Compound & Method & Remark & Electron barrier [eV] & Hole barrier [eV] \\
\hline
Pd$_2$Ge/BP(110) contact & r²SCAN with HSE06 band edges & this method failed a lab check: a barrier's change between two contacts on one III–V crystal; this method failed a lab check: a barrier's change between two nitrides or other such compounds on Si or Ge & 1.36 & 0.59 \\